First-principles data

formula; space group; case; method; result
Ni7P4Ti3; #12; -; DFT-r2SCAN; "free-carrier plasma frequency 2.07 eV; Fermi velocity v_F (rms) 1.92 ×10⁵ m/s; resistivity–mean free path product (ρλ) 24.0 ×10⁻¹⁶ Ω m²; minimum unscreened plasma frequency 1.75 eV; plasma frequency along the direction where it is highest 2.33 eV; resistivity scaling figure of merit ρλ for the best axis 19.1 ×10⁻¹⁶ Ω m²"
BBa2Cl17Zr6; #87; at 300 K; r2SCAN+rVV10; "κ_L 0.69 W/m·K; phonon thermal conductivity of the isotopically pure crystal 0.71 W/m·K; lattice thermal conductivity κ_L for 100 nm grains 0.57 W/m·K; lattice component of thermal diffusivity 0.45 mm²/s; constant-volume heat capacity 1.53 MJ/(m³ K); heat-capacity-weighted anharmonic linewidth-to-frequency ratio in percent 2.3"
PdSbTe4; #10; -; r2SCAN+rVV10; "Pd-site V_zz 1.56 ×10²¹ V/m²; quadrupole asymmetry parameter for palladium 0.12; absolute value of eQV_zz/h at the palladium nucleus 24.9 MHz; position of the highest-frequency peak in the palladium NQR spectrum 7.45 MHz; Sb-site V_zz 5.31 ×10²¹ V/m²; quadrupole asymmetry parameter for antimony 0.83"
O4TiZn2; #5; -; DFT-r2SCAN; energy spacing of the two uppermost valence bands 0.06 eV
KNd(SO4)2·H2O; #14; -; DFT-r2SCAN; CBM effective mass 0.79 m_e
Na3CdIn3Cl8; R-3m; -; r2SCAN+rVV10; "Na-site V_zz 0.22 ×10²¹ V/m²; quadrupole asymmetry parameter for sodium 0.11; absolute value of eQV_zz/h at the sodium nucleus 0.548 MHz; position of the highest-frequency peak in the sodium NQR spectrum 0.275 MHz; Cd-site V_zz 0.57 ×10²¹ V/m²; quadrupole asymmetry parameter for cadmium 0.00"
CuF6FrV; #74; -; r2SCAN+U; E_f -2.77 eV per atom
MnO4Sn; #119; -; r2SCAN+U; "400–700 nm absorption cross section per volume of a sphere in water in the small-particle limit 7.2 μm²/μm³; 700–1350 nm absorption cross section per volume of a sphere in water in the small-particle limit 4.5 μm²/μm³"